| crystal | symmetry | functional | average distance from Pd to the nearest atom [Å] |
|---|---|---|---|
| Pt3Pd3Y2Si | P1, triclinic | DFT (r2SCAN) | 2.394 |